[DFT-r2SCAN] Ba6Au5 [Immm]: volume of the unit cell = 761.2 Å³, number of atoms in the cell = 22
[DFT-PBEsol] As2BiLa4Sb [P2/m]: unit cell volume = 250.3 Å³, number of formula units Z = 1
[DFT-HSE06] Hg2MgSe4Zn [P-42m]: volume of the conventional unit cell (8 atoms) = 215.9 Å³, volume per atom = 26.99 Å³
[DFT-PBEsol] N8Si3Sn3 [Pm]: cell volume V (14 atoms) = 185.2 Å³, volume per atom = 13.23 Å³
[PET-MAD-S 1.6 (machine-learned potential)] Al2B2N3Sb [Amm2]: unit cell volume (16 atoms) = 240.5 Å³
[r2SCAN+rVV10] Ba6Cl7Cs3Ge2 [P-31m]: cell volume (Z = 1) = 679.9 Å³
[DFT-r2SCAN] InO2Pb [R-3m]: volume of the conventional unit cell (hexagonal axes) = 199.6 Å³, number of formula units Z = 3
[DFT-PBEsol] W3Sn [Pm-3n]: unit cell volume = 131.9 Å³, number of formula units Z = 2
[MACE-MPA-0 (machine-learned potential)] Al2BaS4 [I422]: unit-cell volume = 364.6 Å³, number of formula units Z = 2
[Stillinger-Weber (force field)] Hg8S5Se3 [P3m1]: unit cell volume = 419.1 Å³, number of atoms in the cell = 16
[DFT-r2SCAN] Ti6CuHgC3Bi [R3m]: unit cell volume (hexagonal axes) = 521.6 Å³, number of formula units Z = 3
[r2SCAN+rVV10] GeH6K2Sn [Pmc21]: cell volume V (20 atoms) = 339.6 Å³, volume per atom = 16.98 Å³
[DFT-r2SCAN] FO3Sr2Y [P4/nmm]: volume of the unit cell (14 atoms) = 239.8 Å³
[r2SCAN+U] Fe21Ga7O40 [P1]: unit cell volume = 733.7 Å³, number of atoms in the cell = 68, volume per atom = 10.79 Å³
[DFT-r2SCAN] hexagonal B2Ta: conventional cell volume (Z = 1) = 27.33 Å³, volume per atom = 9.110 Å³
[DFT-r2SCAN] GaIrLaN [P4/nmm]: volume of the unit cell (8 atoms) = 139.7 Å³
[TM] BiInMgSn [P4mm]: volume of the conventional unit cell = 102.8 Å³, number of atoms in the cell = 4
[DFT-HSE06] AuBa6Mg [I4/mmm]: volume of the conventional unit cell = 825.5 Å³, number of formula units Z = 2, volume per atom = 51.60 Å³
[DFT-PBEsol] Fe2OY [Imma]: cell volume V (16 atoms) = 221.2 Å³
[GFN1-xTB (tight binding)] GeSi7 [Cm]: unit cell volume = 356.3 Å³, number of formula units Z = 2, volume per atom = 22.27 Å³
[DFT-r2SCAN] C3Mo2Sm2 [C2/m]: volume of the conventional unit cell = 219.1 Å³, number of formula units Z = 2, volume per atom = 15.65 Å³
[DFT-PBEsol] Sb4Se3Te3 [C2/m]: unit-cell volume = 577.1 Å³, number of formula units Z = 2, volume per atom = 28.85 Å³
[DFT-r2SCAN] Au6Cu [P4/mmm]: volume of the conventional unit cell (Z = 1) = 126.5 Å³, volume per atom = 18.07 Å³
[DFT-r2SCAN] N6Sc5Ti [C2/m]: volume of the unit cell = 263.0 Å³, number of formula units Z = 2
[DFT-r2SCAN] B4InTi3 [R-3m]: cell volume (hexagonal axes) = 269.5 Å³, number of formula units Z = 3
[r2SCAN+U] Ac4Al3FeO12 [R-3m]: volume of the conventional unit cell (hexagonal axes) = 1415 Å³, number of atoms in the cell = 120
[DFT-PBE] CuSe2Tl [I-42d]: unit cell volume = 427.0 Å³, number of formula units Z = 4
[DFT-PBEsol] CdCuTi2 [P4mm]: unit cell volume = 64.16 Å³, number of atoms in the cell = 4, volume per atom = 16.04 Å³
[DFT-PBEsol] B2Fe5Pb [I4/mcm]: unit cell volume (32 atoms) = 372.3 Å³
[SevenNet-0 (machine-learned potential)] BiO6Sr2Ti [P4/mmm]: volume of the unit cell = 144.7 Å³, number of atoms in the cell = 10, volume per atom = 14.47 Å³
[PET-OMAD-S (machine-learned potential)] GaInLaY [F-43m]: cell volume V = 410.6 Å³, number of formula units Z = 4
[r2SCAN-L] Cr3Rh4 [I4/mmm]: unit-cell volume (Z = 2) = 181.8 Å³